Calculated properties

According to Boltzmann equation in the hybrid HSE06, monoclinic barium iodate (Ba(IO₃)₂) (C2/c) has a share of the lattice thermal conductivity that is tunnelling between modes at 300 K by the Boltzmann equation in HSE06 of 24.31 %, a ratio of the best direction's lattice thermal conductivity to the worst's at 300 K by the Boltzmann equation in HSE06 of 2.08, a lattice thermal conductivity in its worst direction at 300 K by the Boltzmann equation in HSE06 of 0.66 W/(m K), a mean width of the phonons, as a share of their frequency, at 300 K by the Boltzmann equation in HSE06 of 4.61 % and a mean lattice thermal conductivity in HSE06 at 300 K of 1.03 W/(m K).
According to r2SCAN+rVV10, cubic strontium phosphide (Sr₃P₂) (Ia3̄) has a bulk modulus of 36 GPa.
At the r2SCAN+U level, HgMn3O7 (R-3) shows a field gradient's asymmetry (Mn) of 0.91.
At the r2SCAN level, rhombohedral Cr₃AlMn₂Se₈ (R3̄m) shows a formation energy of -0.9 eV/atom.